Simulation summary

CoHfNiSi2 (Cmme, orthorhombic)
functional: MACE-MPA-0 (machine-learned potential)
unit-cell volume (20 atoms): 271.5 Å³
volume per atom: 13.57 Å³

Cu3In (Pmmn)
functional: DFT (PBEsol)
unit cell volume: 109.0 Å³
number of formula units Z: 2